Calculated properties

PbCd3Se2Te2 (010) surface (Amm2, no. 38), d_slab = 15.1 Å / r2SCAN / surface electron affinity 3.64 eV
Sr3Ca4Sn3N2 (Cmmm) / r2SCAN / formation energy -0.86 eV per atom
CuAl(Te1−xSex)2 (x = 0.896) (I-42d, no. 122), random-alloy phase / r2SCAN+rVV10 / mixing energy 8.3 meV/atom / interaction parameter 0.178 eV per shared site / density 4.90 g/cm³ / volume above Vegard's law 0.0 %
ZrP2S6 (P42/m, no. 84) / r2SCAN shifted to the HSE06 gap / refractive index at 589 nm (across c) 2.56 / refractive index at 589 nm (along c) 2.80
orthorhombic MgSiN2 (120)/hexagonal BaAgSb (10-12) heterostructure / r2SCAN+rVV10 with HSE06 band edges / valence offset (film less substrate) -2.84 eV / conduction offset (film less substrate) 2.40 eV
Sr2Pd4Bi3Sb (P-4m2, no. 115) / r2SCAN+rVV10 / states at Fermi level with spin-orbit coupling 0.45 per eV per atom
Li2AgBiI6 (R3, no. 146) / r2SCAN+rVV10 / field gradient Vzz (Ag) 0.70 ×10²¹ V/m² / field gradient's asymmetry (Ag) 0.00 / field gradient Vzz (Bi) 1.55 ×10²¹ V/m² / field gradient's asymmetry (Bi) 0.00 / quadrupole coupling size (Bi) 15.9 MHz / highest NQR line (Bi) 2.64 MHz
Ni8IrPt2 (P-1, no. 2) / r2SCAN / states at the Fermi level per eV per atom of its element (Ni 3d) 1.05 / states at the Fermi level per eV per atom of its element (Ir 5d) 0.69 / states at the Fermi level per eV per atom of its element (Pt 5d) 0.51
Ge3PO4F3 (P1, no. 1) / GW (G₀W₀@HSE06) / calculated smallest direct gap 7.240 eV
SrTi2O5 (C2, no. 5) / r2SCAN / electron Frohlich coupling 3.01 / electron polaron binding 207 meV / electron polaron mass 2.1 m_e / mean longitudinal polar phonon 67 meV
Ru2PdAl3 (Cmmm, no. 65) / PBEsol+DMFT / largest lasting moment of a d shell in the paramagnet 0.031 μB / largest instantaneous moment of a d shell 1.356 μB / mass enhancement of the quasiparticles 1.095
V3Se3Te (C2/m, no. 12), random-alloy phase / r2SCAN / mixing energy 23.4 meV/atom / interaction parameter 0.219 eV per shared site / net spin moment 0.00 μB/atom / density 5.94 g/cm³ / volume above Vegard's law 0.3 %
Tm3S4 (101) surface (C2/m, no. 12) / r2SCAN+rVV10 / work function 3.14 eV
CuCd2InS4 (I-42m, no. 121) / r2SCAN / highest phonon frequency 322 cm-1 / highest longitudinal phonon frequency at gamma 322 cm-1 / mean phonon frequency 181 cm-1 / Debye temperature of the mean phonon frequency 347 K / widest phonon gap 82 cm-1 / zero point energy 33.6 meV/atom
ScInO3 (R-3) / r2SCAN / magnetic moment 0.00 μB per atom
YCd4 (P21/m, no. 11), using the YGa4 cell parameters / HSE06 (remark: doubtful: a control may not isolate what it is meant to, or may not be quite as described) / density of states within about 0.2 eV of the Fermi level 0.517 states/eV per atom
elemental silicon (Si) / r2SCAN / rms displacement along one axis (Si, 0 K) 4.8 pm / rms displacement along one axis (Si, 300 K) 7.7 pm
NaYAs2O7 (C2, no. 5) / r2SCAN / field gradient Vzz (Na) 1.52 ×10²¹ V/m² / field gradient's asymmetry (Na) 0.43 / quadrupole coupling size (Na) 3.82 MHz / highest NQR line (Na) 1.97 MHz / field gradient Vzz (Y) 2.61 ×10²¹ V/m² / field gradient's asymmetry (Y) 0.11
Hf10Ge7 (P-31m) / r2SCAN / electrons per atom (filled shells, Hf 5d) 3.1 / band centre from the Fermi level (filled shells, Hf 5d) -2.14 eV / electrons per atom (filled shells, Ge 4s) 1.3 / band centre from the Fermi level (filled shells, Ge 4s) -9.12 eV / electrons per atom (filled shells, Ge 4p) 3.0 / band centre from the Fermi level (filled shells, Ge 4p) -3.06 eV
NbWMo2 (F-43m, no. 216) / LDA (VWN) / density of states within about 0.2 eV of the Fermi level 0.487 states/eV per atom / mean Fermi velocity 7.185 10⁵ m/s
Na2Rh2GeS6 (C2/m, no. 12) / r2SCAN shifted to the HSE06 gap / onset of direct absorption at 1 per μm 2.77 eV / calculated onset above band gap 0.14 eV / onset of direct absorption at 10 per μm 2.86 eV / direct absorption at 589 nm 0.00 per μm / efficiency of an ideal solar cell 0.5 μm thick by direct absorption 7.0 %
Bi2FePd3O8 (P-1, no. 2) / r2SCAN+U / states at the Fermi level 0.22 per eV per atom
LiSrFeF6 (P21/c, no. 14) / r2SCAN+U / hole mass (along b) 13 m_e / hole mass (along a) 38 m_e
MgGa4O7 (C2/c), Ga vacancy, site 8f at 0.12 0.44 0.71 / r2SCAN with HSE06 band edges / zero phonon line (hole capture at charge -2) 2.39 eV / classical barrier to nonradiative capture (hole capture at charge -2) 0.03 eV